Calculations on Y5Al2N7 (R-3m) with DFT-PBE yield a unit cell volume (hexagonal axes) of 544.8 Å³, a number of formula units Z of 3 and a volume per atom of 12.97 Å³.
Calculations on PdCu4Sn (F-43m) with hybrid DFT (HSE06) yield a unit cell volume (Z = 4) of 336.2 Å³.
With PBE+D3(BJ), we obtain for In9Al2GaAs12 (Cm) (remark: doubtful: the cell isn't fully relaxed) a unit cell volume of 1309 Å³ and a number of atoms in the cell of 48.
Calculations on NdNiSi3 (I4mm) with DFT (r2SCAN) yield a unit cell volume (Z = 2) of 163.2 Å³.
With vdW-DF-cx, we obtain for TaNbSe (P4/nmm) a unit cell volume of 110.0 Å³ and a number of atoms in the cell of 6.
Calculations on Mg2ScTaO6 (R3) with DFT-PBEsol yield a unit cell volume (hexagonal axes) of 328.6 Å³, a number of formula units Z of 3 and a volume per atom of 10.95 Å³.
Calculations on Bi4As2Se3 (P-3m1) with HSE06+D3 yield a unit cell volume (9 atoms) of 250.6 Å³.
Calculations on CaPd2Ge2 (I4/mmm) with DFT (r2SCAN) yield a unit cell volume (Z = 2) of 187.6 Å³.
Calculations on Ca7Mn16BeAs16 (Pm) with DFT (r2SCAN) yield a unit cell volume of 838.4 Å³, a number of atoms in the cell of 40 and a volume per atom of 20.96 Å³.
Calculations on D022 tantalum trialuminide (I4/mmm) with DFT (LDA) yield a unit cell volume (Z = 2) of 121.9 Å³.
Calculations on Ag8CuBi3 (P3m1) with HISS yield a unit cell volume (12 atoms) of 253.9 Å³.
With DFT (r2SCAN), we obtain for AlCu3 (P-6m2) a unit cell volume of 49.30 Å³ and a number of formula units Z of 1.
With DFT (r2SCAN), we obtain for ScTi3As2 (I4mm) a unit cell volume of 202.6 Å³ and a number of atoms in the cell of 12.
With DFT (r2SCAN), we obtain for TlSc4Se3 (P63/mmc) a unit cell volume (Z = 2) of 344.8 Å³.
Calculations on ScZrCoSi2 (C2/m) with DFT (r2SCAN) yield a unit cell volume (20 atoms) of 318.0 Å³.
Calculations on wurtzite ZnSe (P63mc) with PBE+D3(BJ) yield a unit cell volume of 93.16 Å³, a number of formula units Z of 2 and a volume per atom of 23.29 Å³.
Calculations on Ga4Fe4C (I4/mmm) with MACE-MPA-0 (machine-learned potential) yield a unit cell volume (Z = 2) of 222.6 Å³.
With r²SCAN+rVV10, we obtain for Ag2AuSbS3 (Cc) a unit cell volume of 625.0 Å³, a number of atoms in the cell of 28 and a volume per atom of 22.32 Å³.
With PET-OMat-S (machine-learned potential), we obtain for MgScZr (I4mm) a unit cell volume of 140.6 Å³ and a number of atoms in the cell of 6.
With DFT (r2SCAN), we obtain for ThRe2Si2 (I4/mmm) a unit cell volume of 178.2 Å³, a number of formula units Z of 2 and a volume per atom of 17.82 Å³.
Calculations on CuAl3Sb2Se2 (P-4m2) with DFT (r2SCAN) yield a unit cell volume (Z = 1) of 202.7 Å³.
With DFT (r2SCAN), we obtain for Ba2AgReO6 (Fm-3m) a unit cell volume (40 atoms) of 601.6 Å³ and a volume per atom of 15.04 Å³.
Calculations on Zr2OsIrSb2 (P-4m2) with DFT (r2SCAN) yield a unit cell volume of 127.5 Å³ and a number of atoms in the cell of 6.
Calculations on Sc2PbHfO6 (Pmn2_1) with MACE-MPA-0 (machine-learned potential) yield a unit cell volume (20 atoms) of 255.0 Å³.